First-principles data

## orthorhombic BiO₄N (space group Pcca)
r²SCAN+rVV10 results
exfoliation energy: 25.5 meV/Å²
exfoliation energy: 34 meV/atom
layer ionisation energy: 8.70 eV

## rhombohedral RhSiTe₃ (space group R3̄)
r²SCAN+rVV10 results
exfoliation energy: 19.4 meV/Å²
exfoliation energy: 77 meV/atom
layer ionisation energy: 5.14 eV